compound  space group  case  functional  remark  result
triclinic BaMnP2O7  #2  -  r2SCAN+U shifted to the HSE06 gap  -  direct absorption onset at α = 1 μm⁻¹ 6.24 eV; theoretical energy difference ΔE (absorption onset minus band gap) 0.64 eV; direct absorption onset at α = 10 μm⁻¹ 7.61 eV; α_dir(589 nm) 0.00 per μm; ideal PCE at 0.5 μm absorber thickness (direct transitions only) 0.0 %
orthorhombic TaW2N5  #61  -  DFT-r2SCAN  -  theoretical density 12.16 g/cm3; formation energy ΔEcp relative to the most competing phases 23 meV atom⁻¹; cohesive energy per atom 6.73 eV per atom
orthorhombic W2CoAg  #25  at 8 GPa  DFT-PBEsol  -  density of states within about 0.2 eV of the Fermi energy 0.782 states/eV per atom; average vF 3.347 10⁵ m/s
tetragonal LaZn4Si3  #123  -  DFT-r2SCAN  -  ε1 at 633 nm -3.1; ε2 at 633 nm 23
orthorhombic La3CuO2S3  #62  at 300 K  DFT-r2SCAN  -  median speed of the phonons responsible for heat conduction along the hardest heat-flow direction 2.1 km/s; median phonon scattering time for heat-carrying modes in the direction of poorest heat conduction 23 ps
Li3GaRh2O6  C2/m  -  r2SCAN with spin–orbit coupling  -  SOC-induced valence-band spin splitting 0.00 meV; valence-band spin-splitting strength αv 0.00 eV Å; spin splitting ΔCB 0.00 meV; spin-splitting coefficient αCB 0.00 eV Å
monoclinic PdSiSe3  #12  -  r2SCAN+rVV10  -  electric field gradient Vzz at Si -1.33 ×10²¹ V/m²; EFG asymmetry parameter η at the Si site 0.09
Ti4C2PS  P-6m2  -  HSEsol  -  theoretical bandgap energy 0.00 eV
rhombohedral Sr2Pd3Ge  #166  -  DFT-r2SCAN  -  density of states within about 0.2 eV of the Fermi energy 0.417 states/eV per atom; isotropic shear modulus μ (Hill approximation) 24.75 GPa; polycrystalline Young's modulus (Hill) 67.62 GPa; elastic stiffness c11 134.2 GPa; elastic stiffness c12 51.27 GPa; elastic stiffness c13 60.90 GPa
CaRuO3  R-3c  -  DFT-r2SCAN  -  theoretical density 5.50 g/cm3
rhombohedral Lu2(CN2)3 (lutetium carbodiimide)  #167  -  DFT-r2SCAN  -  one-dimensional r.m.s. amplitude of vibration of lutetium atoms at 298 K 0.086 Å; one-dimensional r.m.s. amplitude of vibration of carbon atoms at 298 K 0.099 Å; one-dimensional r.m.s. amplitude of vibration of nitrogen atoms at 298 K 0.115 Å
LiScNiSi  F-43m  (331) surface, no spin  DFT-r2SCAN  may be polar  γ_surf 1.47 J m⁻²
tetragonal Sr2RhTaO6  #87  Rh-on-Ta antisite  r2SCAN with HSE06 band edges  further charges may be stable  number of singly occupied orbitals in the 0 charge state 2; number of singly occupied orbitals in the -1 charge state 1; number of singly occupied orbitals in the -2 charge state 0.00
cubic NiInSn  #216  -  DFT-r2SCAN  -  plasma energy 7.03 eV; root-mean-square Fermi velocity 10.5 ×10⁵ m/s; bulk resistivity × electron mean free path 10.6 ×10⁻¹⁶ Ω m²
triclinic Li2AgNpCl8  #2  -  r2SCAN+rVV10  -  total magnetic moment per atom 0.17 μ_B/atom
tetragonal Fe2NiPd9  #123  -  DFT-r2SCAN  -  theoretical bandgap energy 0.00 eV